First-principles data

At the r²SCAN+D3(BJ) level, AgSbOS (#129) shows a conventional cell volume (8 atoms) of 132.2 Å³.